In₅IrSm₃ (P6̄2m, no. 189) was studied in r2SCAN, where its cell volume V equals 228.6 Å³, its number of atoms in the cell equals 9 and its volume per atom equals 25.40 Å³.
Within WC, AgO₄S (P1̄, no. 2) is found to have a cell volume V of 162.2 Å³ and a number of atoms in the cell of 12.
Within r2SCAN, OsSSe (Pca2₁, no. 29) is found to have a cell volume V of 196.2 Å³, a number of atoms in the cell of 12 and a volume per atom of 16.35 Å³.
Ta₇Ti (P4/mmm, no. 123) was studied in HISS, where its cell volume V (8 atoms) equals 144.2 Å³.
CaNiAl (Pbcm) was studied in PBEsol, where its cell volume V equals 224.2 Å³ and its number of atoms in the cell equals 12.
antiperovskite AsMg₃N was studied in HSE06, where its cell volume V equals 74.30 Å³ and its number of formula units Z equals 1.
SnCSi3 (Cm) was studied in PBEsol, where its cell volume V equals 354.2 Å³ and its number of atoms in the cell equals 20.
Within r²SCAN+SOC, orthorhombic Cd₂O₄Sn is found to have a cell volume V (Z = 2) of 177.5 Å³.
B13C2 (R-3m) was studied in PET-OMat-S (machine-learned potential), where its cell volume V (hexagonal axes) equals 335.1 Å³, its number of formula units Z equals 3 and its volume per atom equals 7.446 Å³.
Al₃Co₄Fe (Im3̄m, no. 229) was studied in PBE, where its cell volume V (Z = 2) equals 186.1 Å³.
Within PET-OMat-S (machine-learned potential), defect chalcopyrite CdAl2Se4 (I-4) is found to have a cell volume V of 375.6 Å³ and a number of formula units Z of 2.
ordered PbS₀.₆Se₀.₄ (Immm, no. 71) was studied in PET-MAD-S 1.6 (machine-learned potential), where its cell volume V (20 atoms) equals 557.6 Å³ and its volume per atom equals 27.88 Å³.
Within r2SCAN, Ag₂AlCu (P2/m, no. 10) is found to have a cell volume V (Z = 2) of 121.5 Å³.
Within r2SCAN, CuNbSn (Pnma, no. 62) is found to have a cell volume V (Z = 4) of 205.1 Å³ and a volume per atom of 17.09 Å³.
AgZn₅ (P4/mmm, no. 123) was studied in r2SCAN, where its cell volume V (Z = 1) equals 88.23 Å³.
Au2InSn (R3m) was studied in PBEsol, where its cell volume V (hexagonal axes) equals 268.9 Å³, its number of formula units Z equals 3 and its volume per atom equals 22.41 Å³.
Within r2SCAN, GeSe₈V₄ (Imm2, no. 44) is found to have a cell volume V of 560.8 Å³ and a number of formula units Z of 2.
Mo₃RbS₃ (P6₃/m, no. 176) was studied in r2SCAN, where its cell volume V (Z = 2) equals 317.1 Å³ and its volume per atom equals 22.65 Å³.
AgIn₂Sc₃ (P3̄m1, no. 164) was studied in r2SCAN, where its cell volume V (12 atoms) equals 259.7 Å³ and its volume per atom equals 21.64 Å³.
Within r2SCAN, ClF₂Na (R3̄m, no. 166) is found to have a cell volume V (hexagonal axes, Z = 3) of 201.2 Å³.
AlHO₅S (C2/c, no. 15) was studied in PBEsol, where its cell volume V equals 307.5 Å³ and its number of formula units Z equals 4.
Within r2SCAN, MgAgAs-type AuLuSn is found to have a cell volume V (12 atoms) of 289.0 Å³ and a volume per atom of 24.08 Å³.
FeNiPdV (P2/m, no. 10) was studied in r2SCAN (remark: doubtful), where its cell volume V equals 51.43 Å³ and its number of formula units Z equals 1.
As₂BeSi (Pna2₁, no. 33) was studied in HSE06, where its cell volume V equals 602.9 Å³, its number of formula units Z equals 8 and its volume per atom equals 18.84 Å³.